crystal; space group; functional; remark; result
Ca1 F2; P42/mnm; PET-MAD-S 1.6 (machine-learned potential); -; "unit cell volume (Z = 2) 95.51 Å³; volume per atom 15.92 Å³"
AlPO4; I-4; PET-OMAD-S (machine-learned potential); -; "conventional cell volume 189.5 Å³; number of atoms in the cell 12; volume per atom 15.79 Å³"
LaN2; Fm-3m; PET-OMat-S (machine-learned potential); -; "unit cell volume 204.9 Å³; number of atoms in the cell 12"
Ga1 Ir1 Sc1 Ti1; P4mm; r2SCAN meta-GGA; -; conventional cell volume (Z = 1) 66.32 Å³
B1 In1 N2; Aem2; r2SCAN+rVV10; -; cell volume V (Z = 4) 179.4 Å³
Li3In; Fm-3m; GGA-PBE; -; "unit cell volume 293.3 Å³; number of formula units Z 4"
As2 Mo1; Cmc21; GGA-PBEsol; -; volume of the conventional unit cell (Z = 4) 200.4 Å³
Mg1 O2 Zn1; I41/amd; r2SCAN meta-GGA; -; "cell volume 152.2 Å³; number of formula units Z 4"
Co8 Cu1 Zr3; R3m; r2SCAN meta-GGA; -; conventional cell volume (hexagonal axes, Z = 3) 482.4 Å³
chernovite (YAsO4); -; r2SCAN meta-GGA; -; "cell volume V 314.4 Å³; number of atoms in the cell 24; volume per atom 13.10 Å³"
face-centered cubic Pt; -; r2SCAN meta-GGA; -; "cell volume 61.33 Å³; number of atoms in the cell 4"
Ag3 In1 O2; R-3m; PBE+D3(BJ); -; "cell volume (hexagonal axes) 342.5 Å³; number of atoms in the cell 18"
Bi1 Na1 O6 Zr2; C2/m; SevenNet-l3i5 (machine-learned potential); -; "unit cell volume 342.5 Å³; number of atoms in the cell 20"
B1 Mo3; Cmcm; GGA-PBE; -; "cell volume V 212.2 Å³; number of atoms in the cell 16; volume per atom 13.26 Å³"
In2Ga3Sb5; C2; r2SCAN+SOC; -; "unit cell volume 625.2 Å³; number of formula units Z 2"
alpha-quartz SiO2; P3221; Tersoff (force field); -; "volume of the unit cell 123.6 Å³; number of formula units Z 3"
In6 N5 P1; P31m; PET-MAD-S 1.6+D3(BJ) (machine-learned potential); -; unit cell volume (12 atoms) 201.0 Å³
Au2 Sc2 Y1; P4/mbm; r2SCAN meta-GGA; -; "unit-cell volume 221.6 Å³; number of formula units Z 2"
Ir; R-3m; TPSS; -; "volume of the conventional unit cell (hexagonal axes) 129.3 Å³; number of atoms in the cell 9"
GaAlP2; Pmn21; GGA-PBEsol; -; "unit cell volume 162.2 Å³; number of atoms in the cell 8"
Hf1 Mo2 O10 Sn1; P-1; r2SCAN meta-GGA; -; "cell volume V (Z = 1) 223.1 Å³; volume per atom 15.93 Å³"
Cl6 Na2 Pb1 Sn1; R3; B3LYP+SOC; -; volume of the unit cell (hexagonal axes, Z = 3) 945.7 Å³
Ag2 Pd1 Sc3; P4/mmm; r2SCAN meta-GGA; -; volume of the conventional unit cell (6 atoms) 115.3 Å³
Cd1 S2 Zn1; R3m; GGA-PBEsol; -; "unit cell volume (hexagonal axes) 524.6 Å³; number of formula units Z 6"
Lu2Pb2O7; C2/m; r2SCAN+rVV10; -; "unit cell volume 360.4 Å³; number of atoms in the cell 22"
Mg1 O3 Ti1; P4mm; SevenNet-0 (machine-learned potential); -; "unit cell volume 64.92 Å³; number of atoms in the cell 5; volume per atom 12.98 Å³"
Ca1 Si8 Sr3; R32; SevenNet-0 (machine-learned potential); -; "unit cell volume (hexagonal axes) 829.1 Å³; number of formula units Z 3"
C3 Nb3 Ta1; Cmcm; GGA-PBEsol; -; "cell volume 343.3 Å³; number of atoms in the cell 28; volume per atom 12.26 Å³"
Mg1 Ni2 O4; I41/amd; r2SCAN+U; -; "unit cell volume 278.9 Å³; number of atoms in the cell 28"
In4PSb3; Cm; GGA-PBEsol; -; "cell volume 513.7 Å³; number of formula units Z 2"
MoWCo4Ni2; Cmmm; EAM (force field); doubtful: it relaxed to a cell whose proportions differ from the given one's by over 8%; "conventional cell volume (16 atoms) 193.8 Å³; volume per atom 12.11 Å³"
Cd1 Pb1 Sn2 Te4; Cmmm; r2SCAN meta-GGA; -; volume of the conventional unit cell (Z = 2) 508.7 Å³